* bismuth telluride (Bi8Te9) [R-3m], at 300 kelvin: r2SCAN+rVV10 heat-carrier mean free path (median) 19 nm, median velocity of the phonons responsible for heat conduction 1.1 km s⁻¹, median relaxation time τ of the heat carriers 16 ps
* intermetallic Ag3Zn2Al [P4/mmm]: r²SCAN bare Drude plasma energy 8.36 eV, minimum Drude plasma frequency over polarization directions 7.99 eV, energy of the lowest plasmon mode 11.41 eV, LSPR quality factor −ε′/ε″ (λ = 633 nm) 0.35, solar energy absorption of an opaque layer 25 %, visible light transmittance of a 10 nm film 20 %
* wurtzite GaAs [P63mc], -1.5% biaxial strain in the (11-20) plane: r2SCAN+D3(BJ)-ATM strain energy per atom 5.332 meV atom⁻¹, mean in-plane normal stress in the tension-positive convention -2.561 GPa
* lithium calcium molybdenum chloride (Li2CaMoCl8) [P-1]: r2SCAN+U+rVV10 V/N 24 Å³/atom